Simulation summary

- O2 Si1 in C222<sub>1</sub>: r2SCAN+D4 volume of the unit cell 346.6 Å³, number of atoms in the cell 24
- Fr4ZnSb2 in R-3m: r²SCAN volume of the unit cell (hexagonal axes, Z = 3) 1170 Å³
- antiperovskite FeCo<sub>3</sub>N: LDA volume of the unit cell 48.85 Å³, number of formula units Z 1
- Ba2AlSi3 in P3m1: r²SCAN volume of the unit cell 159.8 Å³, number of formula units Z 1, volume per atom 26.64 Å³
- Ge2 Hf1 Ni1 in Pmn2<sub>1</sub>: PBEsol volume of the unit cell 125.1 Å³, number of formula units Z 2
- Cd5 Se3 Te2 in Imm2: SevenNet-0+D3(BJ) (machine-learned potential) volume of the unit cell 619.2 Å³, number of formula units Z 2, volume per atom 30.96 Å³
- Ba1 Ce2 Rh6 in R-3m: PBE volume of the unit cell (hexagonal axes, Z = 6) 1024 Å³
- Al2 W1 in Cmmm: LDA volume of the unit cell (12 atoms) 176.1 Å³
- Ag1 Cu1 Ge1 S2 Te1 in Cm: r2SCANh volume of the unit cell 274.9 Å³, number of formula units Z 2, volume per atom 22.91 Å³
- C2 In2 Mn3 Ru3 in P4mm: PBEsol volume of the unit cell 127.5 Å³, number of formula units Z 1
- Cu1 Hf2 Rh1 in P4/mmm: HSE06 volume of the unit cell 68.53 Å³, number of atoms in the cell 4
- F4 In1 K1 in Cmcm: r²SCAN volume of the unit cell (24 atoms) 425.0 Å³
- Se8 Sn1 V1 Zr2 in P-3m1: PBE+D3(BJ) volume of the unit cell 279.4 Å³, number of atoms in the cell 12
- Co1 Nb1 Si2 Zr1 in I-4m2: mBEEF volume of the unit cell 156.9 Å³, number of atoms in the cell 10
- K2 Se3 Si1 in C2/m: r2SCAN+rVV10 volume of the unit cell (Z = 4) 722.9 Å³
- cubic GeTe in Fm-3m: PET-MAD-S 1.6 (machine-learned potential) volume of the unit cell 213.1 Å³, number of atoms in the cell 8
- Lu1 Mn1 Ni4 in F-43m: r²SCAN volume of the unit cell (24 atoms) 316.6 Å³, volume per atom 13.19 Å³
- Sb2 Te3 in R-3m: vdW-DF3-opt2 volume of the unit cell (hexagonal axes) 985.2 Å³, number of atoms in the cell 30
- Fe in Fm-3m: PBE (remark: doubtful) volume of the unit cell 41.38 Å³, number of atoms in the cell 4
- ScInN2 in C2/m: PBE volume of the unit cell 295.0 Å³, number of formula units Z 6, volume per atom 12.29 Å³
- As1 Cu2 in P4/nmm: PBEsol volume of the unit cell 82.09 Å³, number of atoms in the cell 6
- Ba1 O8 Tl2 W2 in R-3m: PBEsol volume of the unit cell (hexagonal axes, 39 atoms) 693.7 Å³
- C1 O4 Ti8 in P-4m2: r2SCAN+rVV10 volume of the unit cell (Z = 1) 148.7 Å³, volume per atom 11.44 Å³
- Ag2 Pt1 Y1 in I4/mmm: PET-OMAD-S (machine-learned potential) volume of the unit cell 145.7 Å³, number of formula units Z 2, volume per atom 18.21 Å³
- Au1 Lu1 O1 S1 in Cmme: HSE06 volume of the unit cell 275.5 Å³, number of atoms in the cell 16
- As2 Ga1 In1 in P4/mmm: MACE-MPA-0 (machine-learned potential) volume of the unit cell (4 atoms) 85.71 Å³
- In2 O5 Sn2 in P-4m2: r2SCAN+rVV10 volume of the unit cell (9 atoms) 135.7 Å³, volume per atom 15.08 Å³
- Ca1 F2 in P4/mmm: vdW-DF volume of the unit cell 43.12 Å³, number of atoms in the cell 3
- Er1 Ge2 Rh3 in Imma: r²SCAN volume of the unit cell (Z = 4) 397.0 Å³, volume per atom 16.54 Å³
- Nb1 S1 Se1 in Pm: HSE06+D3(BJ) volume of the unit cell 116.1 Å³, number of formula units Z 2
- Be2 F5 K1 in C2: r²SCAN volume of the unit cell (16 atoms) 207.2 Å³
- Ir1 Ru3 in P6<sub>3</sub>/mmc: r²SCAN volume of the unit cell 109.2 Å³, number of formula units Z 2